First-principles data

TiGaSb in P4/nmm / PET-OMat-S (machine-learned potential) / unit cell volume (6 atoms) 116.7 Å³ / volume per atom 19.44 Å³
NbBiNa2O6 in R3 / PBEsol / volume of the conventional unit cell (hexagonal axes) 374.5 Å³ / number of atoms in the cell 30
Mn2CuSe4 in Fd-3m / r2SCAN / volume of the conventional unit cell (56 atoms) 1143 Å³
Cd2K2SSe2 in C2/m / r2SCAN / unit-cell volume (14 atoms) 417.8 Å³ / volume per atom 29.84 Å³
Sn3GeTe4 in Pm-3m / r2SCAN+rVV10 / unit cell volume 243.0 Å³ / number of atoms in the cell 8 / volume per atom 30.37 Å³
BeCd4Se5 in I-4 / r2SCAN / volume of the conventional unit cell 519.6 Å³ / number of atoms in the cell 20
L10 AlTi / r2SCAN / volume of the unit cell 32.18 Å³ / number of atoms in the cell 2
NiVP in F-43m / PBEsol / conventional cell volume 155.7 Å³ / number of formula units Z 4 / volume per atom 12.97 Å³
HgNaH3 in Pm-3m / WC / conventional cell volume 60.68 Å³ / number of atoms in the cell 5
inverse Heusler AlCoFe2 / r2SCAN / volume of the unit cell (Z = 4) 186.6 Å³ / volume per atom 11.66 Å³
galena (PbS) in Fm-3m / PBEsol / unit cell volume 209.2 Å³ / number of formula units Z 4
Lu4Cu4Se7S in Imm2 / r2SCAN / cell volume 811.9 Å³ / number of formula units Z 2
SrSiAs2 in I-42d / HSE06 / cell volume V 406.4 Å³ / number of formula units Z 4
HfGeO4 in C2/m / SevenNet-0+D3(BJ) (machine-learned potential) / cell volume V 309.4 Å³ / number of atoms in the cell 24
Mg2Hg4S2Te3Se in P1 / PBEsol / volume of the unit cell 354.0 Å³ / number of atoms in the cell 12 / volume per atom 29.50 Å³
BiCsF4 in P63/mmc / HSE06 / volume of the unit cell 241.4 Å³ / number of formula units Z 2 / volume per atom 20.12 Å³
GeBiSbTe4 in I-4m2 / MACE-MPA-0 (machine-learned potential) / conventional cell volume 464.8 Å³ / number of atoms in the cell 14
Zr2SrBaO6 in Pmm2 / LDA / cell volume V 140.3 Å³ / number of atoms in the cell 10 / volume per atom 14.03 Å³
Y3GaSe6 in Cmc21 / HSE06 / volume of the unit cell 1040 Å³ / number of atoms in the cell 40
Cu2Co5 in R-3m / PBEsol / volume of the conventional unit cell (hexagonal axes) 224.0 Å³ / number of formula units Z 3
MgCdInGa3O8 in R3m / SevenNet-l3i5 (machine-learned potential) / unit cell volume (hexagonal axes) 504.7 Å³ / number of formula units Z 3 / volume per atom 12.02 Å³
SrBa2As2O8 in R-3m / vdW-DF3-opt2 / unit cell volume (hexagonal axes, Z = 3) 595.5 Å³ / volume per atom 15.27 Å³
Lu2MgO4 in I4/mmm / r2SCAN / cell volume V 160.8 Å³ / number of formula units Z 2 / volume per atom 11.48 Å³
Zn2Cd2Te3Se in C2 / r2SCAN+rVV10 / volume of the conventional unit cell 473.3 Å³ / number of atoms in the cell 16 / volume per atom 29.58 Å³
Cu3Au-type Pt3Ti / r2SCAN / volume of the unit cell (4 atoms) 60.28 Å³
Sr2BaO3 in C2/m / HSE06 / unit-cell volume 442.4 Å³ / number of formula units Z 4 / volume per atom 18.43 Å³
AlCu2Ni2 in I4/mmm / r2SCAN / unit cell volume 113.1 Å³ / number of formula units Z 2
Ag2LiSbS4 in I-4 / r2SCAN / cell volume (Z = 2) 372.7 Å³
V2CsBr6 in P-31m / r2SCAN+rVV10 / unit cell volume (9 atoms) 311.3 Å³
CSi7 in Cm / PET-OMat-S (machine-learned potential) / volume of the unit cell (Z = 2) 279.8 Å³ / volume per atom 17.48 Å³
CdBeTe2 in Pna21 / r2SCAN / conventional cell volume (16 atoms) 451.2 Å³
Pb4Pt4K3 in I-43m / r2SCAN / unit-cell volume 601.7 Å³ / number of atoms in the cell 22